Ga2SrO4 (#82) was studied in DFT-HSE06, where its net magnetic moment μ equals 0.00 μB per atom.

Mg3(BO3)(OH)3 (P63/m) was studied in DFT-r2SCAN, where its net magnetic moment μ equals 0.00 μB per atom.

Within DFT-r2SCAN, fluorite-type MnF2 is found to have a net magnetic moment μ of 0.00 μB per atom.

Within DFT-r2SCAN, tetragonal LaOF is found to have a net magnetic moment μ of 0.00 μB per atom.

Within r2SCAN+rVV10, AgCsSiCl6 (#4) is found to have a net magnetic moment μ of 0.00 μB per atom.

RbV2O5 (Cc) was studied in DFT-r2SCAN, where its net magnetic moment μ equals 0.00 μB per atom.

beta-Mo2HfO8 (#15) was studied in DFT-r2SCAN, where its net magnetic moment μ equals 0.00 μB per atom.

Within r2SCAN+U, ZnNi2Co2O8 (Imm2) is found to have a net magnetic moment μ of 0.00 μB per atom.

4H-PbI2 (P63mc) was studied in optB86b-vdW, where its net magnetic moment μ equals 0.00 μB per atom.

Within r2SCAN+rVV10, MgBeS2 (P3m1) is found to have a net magnetic moment μ of 0.00 μB per atom.

Cu2NaSi (#166) was studied in DFT-PBE, where its net magnetic moment μ equals 0.00 μB per atom.

PtMg2SrLi2 (#164) was studied in DFT-r2SCAN, where its net magnetic moment μ equals 0.00 μB per atom.

Within r2SCAN+rVV10, FeGaTe2 (C2/m) is found to have a net magnetic moment μ of 0.00 μB per atom.

NbSr2O4 (#123) was studied in r2SCAN+rVV10, where its net magnetic moment μ equals 0.00 μB per atom.

CsInTe2 (C2/c) was studied in DFT-r2SCAN, where its net magnetic moment μ equals 0.00 μB per atom.

Within r2SCAN+rVV10, Hg2Cd5S6Cl2 (Imm2) is found to have a net magnetic moment μ of 0.00 μB per atom.